{"compound": "(100) YRuB2 surface", "space_group": "Pnma", "system": "Ru termination above 2 B", "method": "r²SCAN", "mean tensile surface stress (τ11 + τ22)/2 [N/m]": 0.1}
{"compound": "Sr2Bi2O7", "space_group": "Imma", "system": "Sn_{Bi}, Wyck. 4d, x/a = 0.25, y/b = 0.25, z/c = 0.75", "method": "HSE06", "(+1/-1) CTL above the VBM [eV]": 0.77, "(+1/-1) CTL below the CBM [eV]": 0.90}